First-principles data

| formula | symmetry | system | method | remark | result |
|---|---|---|---|---|---|
| ZnB3O4(OH)3 | P21/c | (010) surface, ending in B over OH, from the bulk band edges | HSE06 | - | valence band maximum below the vacuum level 8.2 eV |
| C6H12O14P2Zn | P-1 | - | r²SCAN+rVV10 shifted to the HSE06 gap | - | static index of refraction (electronic only) 1.64; ε_inf 2.69; n at 589 nm 1.66; optical birefringence (λ → ∞) 0.219; Δn(589 nm) 0.244; V-number 41 |
| Cs3Br3F | C2/m | - | r²SCAN+rVV10 | - | E_form -1.9 eV atom⁻¹ |
| lanthanum(III) tungstate | C2/c | - | r²SCAN+U | - | shear elastic modulus 30 GPa; E-modulus 78 GPa |
| CaS3O10 | P2_1/c | electrons in the conduction band | r²SCAN+SOC | - | peak τ-scaled power factor σS²/τ at room temperature 3.2 ×10¹⁰ W/(m K² s); peak τ-scaled power factor σS²/τ at 600 K 5.0 ×10¹⁰ W/(m K² s); peak τ-scaled power factor σS²/τ at 900 K 5.0 ×10¹⁰ W/(m K² s) |
| SrIr6Ge3Si | P-6m2 | - | r2SCAN | - | 4d-projected local density of states at the Fermi level per eV per strontium atom 0.19; 5d-projected local density of states at the Fermi level per eV per iridium atom 0.38; 4s-projected local density of states at the Fermi level per eV per germanium atom 0.027; 4p-projected local density of states at the Fermi level per eV per germanium atom 0.13; 3p-projected local density of states at the Fermi level per eV per silicon atom 0.10 |
| Bi14O16(SeO4)5 | C2 | - | r2SCAN | signs depend on the cell's orientation | e14 coefficient 0.05 C m⁻²; e16 coefficient 0.21 C m⁻²; e21 coefficient -0.05 C m⁻²; e22 coefficient 0.70 C m⁻²; e23 coefficient -0.01 C m⁻²; e25 coefficient 0.16 C m⁻² |
| hafnium selenite | R3 | for T = 300 K | r²SCAN+rVV10 | - | κL,a 2.5 W m-1 K-1; lattice thermal conductivity along the b axis 2.5 W m-1 K-1 |
| Pd5CuIn2 | Pbam | - | r2SCAN | - | plasma frequency 4.52 eV; r.m.s. Fermi speed 6.44 ×10⁵ m/s; electrical resistivity times electron MFP 16.4 ×10⁻¹⁶ Ω m²; minimum plasma frequency 4.14 eV; largest principal value of ωp 5.03 eV; ρλ product along the best axis 14.3 ×10⁻¹⁶ Ω m² |
| cubic calcium fluoride | - | H_{i} center | HSE06 | - | metastable (1+/0) thermodynamic transition level above the valence band edge 6.39 eV; metastable (1+/0) thermodynamic transition level below the conduction band edge 3.06 eV; metastable (0/1-) thermodynamic transition level above the valence band edge 5.69 eV; metastable (0/1-) thermodynamic transition level below the conduction band edge 3.76 eV |
| melt-quenched amorphous Hf0.79Zr0.21O2 | - | - | r2SCAN | a learned potential made the glass | DC dielectric constant 19.028 |
| Rb2Zn2OS2 | C2/m | - | r2SCAN | - | number of electrons in occupied 4p states per Rb atom 6.0; occupied Rb 4p band center relative to the valence band maximum -10.21 eV; number of electrons in occupied 3d states per Zn atom 9.9; occupied Zn 3d band center relative to the valence band maximum -5.64 eV; number of electrons in occupied 2p states per O atom 5.4; occupied O 2p band center relative to the valence band maximum -1.50 eV |
| Sc2CuGa2 | P4/mbm | - | r2SCAN | - | Im ε_inter at ħω = 3 eV 9.0; Im ε_inter at ħω = 5 eV 10 |
| Ca2Cu4AsP3 | P-4m2 | - | r2SCAN | - | 3d-projected local density of states at the Fermi level per eV per calcium atom 0.12; 3d-projected local density of states at the Fermi level per eV per copper atom 0.17; 4s-projected local density of states at the Fermi level per eV per arsenic atom 0.043; 4p-projected local density of states at the Fermi level per eV per arsenic atom 0.42; 3p-projected local density of states at the Fermi level per eV per phosphorus atom 0.38 |
| BiTi2TaO8 | C2/m | - | r2SCAN | - | energy above the convex hull 114 meV atom⁻¹; cohesive energy 6.29 eV atom⁻¹; density 6.64 g/cm3; ΔHf (incl. SOC) -2.717 eV atom⁻¹ |
| α-tungsten diphosphide | - | Sn_{P} center (8-fold site), 1/24 substitution | r2SCAN | - | density of electronic states g(E) within roughly 0.4 eV on either side of the Fermi level 0.314 states/eV per atom |
| CaCdPH | P63mc | - | SevenNet-l3i5 (machine-learned potential) | - | volume 19 Å³ per atom |
| ZnIn2Se2S2 | C2 | - | r²SCAN+rVV10 and r²SCAN | signs depend on the cell's orientation | e34 coefficient 0.18 C m⁻²; e36 coefficient -0.07 C m⁻² |
| SrScPuO6 | P-31c | - | r2SCAN | - | plutonium site moment 1.15 μB; oxygen site moment -0.06 μB |
| sodium orthothiosilicate | P-42_1c | - | r2SCAN | - | m* of holes parallel to the (001) plane 1.9 m₀; hole effective mass along c 2.8 m₀ |
| Sr4AsNTe | Cmcm | - | r²SCAN+SOC | The undoped crystal's own electrons and holes change the coefficient by 10 μV/K or more up to 10¹⁹ per cm³ at 900 K, and the second set's often at heavier doping and lower temperature too. Those values hang on the gap, and on giving electrons and holes the same relaxation time. r2SCAN usually makes a gap too narrow. HSE06 gives these bands a gap of 1.13 eV | intrinsic a-axis conductivity per unit relaxation time (σa/τ) at T = 600 K 0.0088 ×10¹⁸ per Ω m s; intrinsic a-axis conductivity per unit relaxation time (σa/τ) at T = 900 K 0.14 ×10¹⁸ per Ω m s; undoped electrical conductivity over relaxation time along the b axis at 600 K 0.0024 ×10¹⁸ per Ω m s; undoped electrical conductivity over relaxation time along the b axis at 900 K 0.037 ×10¹⁸ per Ω m s; undoped electrical conductivity over relaxation time along the c axis at 600 K 0.0089 ×10¹⁸ per Ω m s; undoped electrical conductivity over relaxation time along the c axis at 900 K 0.15 ×10¹⁸ per Ω m s |
| RbPrSe2 | R-3m | (10-10) plane strained biaxially by +2.4%, remaining dimensions unchanged | PBEsol | - | average nearest-neighbor distance ⟨dNN⟩ 3.084 Å; shortest center-to-vertex distance in the Rb coordination polyhedron 3.479 Å; longest center-to-vertex distance in the Rb coordination polyhedron 3.522 Å |
| Na(110) on GaAs(110) | - | - | r²SCAN+rVV10 with HSE06 band edges | this method failed a lab check: a barrier's change between two metals on one substrate | electron barrier height 1.03 eV; hole barrier height 0.28 eV |
| Y3InSe6 | Cmc21 | - | Boltzmann equation in r²SCAN+rVV10 | - | coherence fraction κC/(κP + κC) at room temperature from r2SCAN BTE calculations 9.32 %; lattice thermal conductivity anisotropy ratio κ_max/κ_min at room temperature (BTE, r2SCAN) 1.48; lowest directional κL at room temperature (r2SCAN, phonon BTE) 1.68 W m-1 K-1; mean relative phonon linewidth at room temperature (BTE, r2SCAN) 1.47 %; direction-averaged lattice thermal conductivity κL at room temperature from dispersion-corrected r2SCAN 2.14 W m-1 K-1 |